{"compound": "Si: silicon with 3 Si removed, in charge state −1, structure 0b1771", "method": "DFT (r2SCAN)", "ΔE vs. initial structure [eV]": -0.24}